First-principles data

Mn10Pb3Si3 (Cm)
functional: r²SCAN
theoretical density: 7.57 g/cm³
decomposition energy ΔE_d (compound minus competing phases): 291 meV atom⁻¹
atomization energy per atom: 3.34 eV atom⁻¹